{"compound": "Fm-3m Cu(111) on Pmmm KAuO2(011)", "method": "r2SCAN+rVV10", "shortest interatomic distance across the interface [angstrom]": 1.98, "potential step due to the interface dipole [eV]": 0.881}
{"compound": "amorphous titanium germanium oxide (Ge/(Ti+Ge) = 0.33)", "method": "r2SCAN+rVV10", "remark": "a learned potential made the glass; this method failed its lab check; its conductivities tend to be low", "harmonic Allen-Feldman heat conductivity at 300 K [W m-1 K-1]": 0.898, "thermal diffusivity (300 K) [mm²/s]": 0.385}
{"compound": "Sn2(SO4)3", "space_group": "P-1", "system": "Cl(O) defect, site 2i at 0.32 0.39 0.86", "method": "r2SCAN+rVV10 with HSE06 band edges", "(+/-) CTL above the VBM [eV]": 2.37, "(+/-) CTL below the CBM [eV]": 2.25}
{"compound": "NiN2Se2", "space_group": "C2/m", "system": "holes", "method": "r2SCAN+SOC", "remark": "The undoped crystal's own electrons and holes change the coefficient by 10 μV/K or more up to 10²⁰ per cm³ at 300 K, up to 10²⁰ at 600 K and up to 10²⁰ at 900 K, and the second set's often at heavier doping and lower temperature too. Those values, of which some even have their sign reversed, hang on the gap, and on giving electrons and holes the same relaxation time. r2SCAN usually makes a gap too narrow. HSE06 gives these bands a gap of 0.30 eV", "thermoelectric power (TEP) at 600 K with doping of 1e+18 per cubic centimetre [μV/K]": -75, "thermoelectric power (TEP) at 600 K with doping of 1e+19 per cubic centimetre [μV/K]": -68, "thermoelectric power (TEP) at 600 K with doping of 1e+20 per cubic centimetre [μV/K]": -8, "thermoelectric power (TEP) at 600 K with doping of 1e+21 per cubic centimetre [μV/K]": 45}
{"compound": "AgZn2AlS4 (silver zinc aluminum sulfide)", "space_group": "I-42m", "system": "Sr(Ag) defect, in the growth that favours it most", "method": "r2SCAN with HSE06 band edges", "ΔE_f(q = +1) with the Fermi energy at the VBM [eV]": 0.42, "ΔE_f(q = 0) with the Fermi energy at the VBM [eV]": 3.46, "ΔE_f(q = -1) with the Fermi energy at the VBM [eV]": 6.96}
{"compound": "Pb5SSe3Te", "space_group": "I4mm", "system": "-2.25% uniaxial strain along [001], other dimensions held", "method": "PBEsol", "energy difference ΔE with respect to the unstrained lattice [meV/atom]": 4.733, "uniaxial stress (+ tensile, − compressive) [GPa]": -2.706}
{"compound": "SiTe", "space_group": "Cmc21", "method": "LDA", "theoretical minimum direct energy gap [eV]": 0.330}
{"compound": "CoCrSe3 (cobalt chromium selenide)", "space_group": "Cmc2_1", "method": "r2SCAN+SOC", "Co orbital moment for magnetization along the c axis [Bohr magnetons]": 0.065, "Co orbital magnetic moment (spin quantization axis along a) [Bohr magnetons]": 0.073}
{"compound": "InSiP3", "space_group": "Pnma", "system": "S(P) defect, site 4c at 0.13 0.25 0.1", "method": "DD-RSH-CAM", "(+/0) CTL above the VBM [eV]": 0.45, "(+/0) CTL below the CBM [eV]": 0.01}
{"compound": "AlTeSe4", "space_group": "P2/m", "method": "r2SCAN+rVV10", "44 component of the elastic stiffness tensor in Voigt notation [GPa]": 9.3, "55 component of the elastic stiffness tensor in Voigt notation [GPa]": 11.1, "66 component of the elastic stiffness tensor in Voigt notation [GPa]": 38.2, "15 component of the elastic stiffness tensor in Voigt notation [GPa]": 4.9, "25 component of the elastic stiffness tensor in Voigt notation [GPa]": -5.2, "35 component of the elastic stiffness tensor in Voigt notation [GPa]": -0.1}
{"compound": "W3Ni/amorphous SiO2", "method": "r2SCAN", "remark": "a learned potential made the glass", "gate electrode EWF [eV]": 4.239, "metal work function after separation from the dielectric [eV]": 4.378}
{"compound": "Mo-Zn compound MoZn5", "space_group": "Cmmm", "method": "r2SCAN", "net magnetization [μB/atom]": 0.00}
{"compound": "Ba2ZrS4", "space_group": "I4/mmm", "method": "HSE06", "optical dielectric constant": 6.02, "refraction index": 2.45, "birefringence": 0.102, "reflectance R (hν < E_g)": 0.177, "optical polarizability [Å³ per formula unit]": 29.0}
{"compound": "Cs3BiF6 (cesium bismuth fluoride)", "space_group": "P2_1/c", "method": "HSE06", "theoretical energy gap [eV]": 6.31}
{"compound": "Mg-Rh-Ag compound Mg5Rh2Ag", "space_group": "Pbam", "method": "r2SCAN", "theoretical energy gap [eV]": 0.00}
{"compound": "KBeInF6", "space_group": "P21/m", "method": "r2SCAN", "m_h* (15° from a) [m₀]": 9.3, "b-axis hole mass m_h,b [m₀]": 11, "hole effective mass m_h* at 15° from the (001) normal [m₀]": 13}
{"compound": "Ag2AsS3", "space_group": "Imm2", "method": "r2SCAN", "average net Bader charge per Ag atom [e]": 0.45, "average net Bader charge per As atom [e]": 0.95, "average net Bader charge per S atom [e]": -0.62}
{"compound": "spinel ZnCo2S4", "method": "r2SCAN", "mass density [g/cm^3]": 4.70, "energy above the convex hull of competing phases [meV/atom]": 5, "cohesive energy [eV per atom]": 3.89}
{"compound": "CePt2GaSi (cerium platinum gallium silicide)", "space_group": "P4/nmm", "method": "r2SCAN", "average volume per atom [Å3/atom]": 18.4}
{"compound": "Ti10Si3As3", "space_group": "P-62m", "system": "(10-12) slab", "method": "r2SCAN", "electron work function [eV]": 4.12}
{"compound": "sinoite (Si2N2O)", "system": "N(O)–C(N) center", "method": "PBE0", "(2+/+) CTL above the VBM [eV]": 0.59, "(+/0) CTL above the VBM [eV]": 1.23, "(0/-) CTL above the VBM [eV]": 2.64, "(-/2-) CTL above the VBM [eV]": 3.83}
{"compound": "Ba-Pt-In compound BaPt4In", "space_group": "F-43m", "system": "V(In)[0] defect, 24-atom cell, from the pure elements", "method": "PBEsol", "formation energy [eV]": 1.09}
{"compound": "Ti6AlSb2 (titanium aluminum antimonide)", "space_group": "P-62m", "method": "r2SCAN", "theoretical band gap in the presence of spin-orbit coupling [eV]": 0.00}
{"compound": "ZnCrO(PO4)", "space_group": "C2/c", "method": "r2SCAN+U", "hydrostatic pressure coefficient of the energy gap [meV/GPa]": 26.8, "theoretical band gap volume deformation potential [eV]": -3.64, "theoretical V(∂E_g^dir/∂V) [eV]": -3.69, "normalized volume derivative of the magnetic moment, (V/M)(dM/dV)": 0.17, "K [GPa]": 136}
{"compound": "InGa4Al2N7 (indium gallium aluminum nitride)", "space_group": "R3m", "method": "PBEsol", "theoretical energy gap [eV]": 0.86}
{"compound": "CsHgScSe3", "space_group": "Cmcm", "method": "r2SCAN+rVV10", "theoretical energy gap [eV]": 1.74}
{"compound": "B27 FeB", "method": "r2SCAN", "Fe 3d PDOS at E_F (states/eV/Fe atom)": 0.69, "B 2p PDOS at E_F (states/eV/B atom)": 0.11}
{"compound": "SrCa2P2 (strontium calcium phosphide)", "space_group": "P-3m1", "method": "r2SCAN", "remark": "without LO-TO splitting", "top zone-centre optical mode [cm-1]": 266}
{"compound": "Ba2SrTi3O9 (barium strontium titanium oxide)", "space_group": "Cm", "method": "LDA", "remark": "doubtful: it includes the strain energy of another functional's geometry", "formation energy from the elements [eV per atom]": -3.49}
{"compound": "Mn2Ir4GaGe", "space_group": "R-3m", "method": "r2SCAN", "mass density [g/cm^3]": 15.24, "energy above the convex hull of competing phases [meV/atom]": 23, "cohesive energy [eV per atom]": 5.64, "density of states at the Fermi level [per eV per atom]": 0.20}
{"compound": "Cs2Sr(TeO3)2", "space_group": "R-3m", "method": "HSE06", "theoretical direct band gap [eV]": 4.96, "theoretical band gap in the presence of spin-orbit coupling [eV]": 4.83, "theoretical lowest direct energy gap with spin–orbit effects [eV]": 4.96}
{"compound": "BiSc5Te4 (bismuth scandium telluride)", "space_group": "Immm", "method": "r2SCAN+rVV10", "Bi 6s PDOS at E_F (states/eV/Bi atom)": 0.006, "Bi 6p PDOS at E_F (states/eV/Bi atom)": 0.090, "Sc 3d PDOS at E_F (states/eV/Sc atom)": 1.15, "Te 5s PDOS at E_F (states/eV/Te atom)": 0.006, "Te 5p PDOS at E_F (states/eV/Te atom)": 0.064}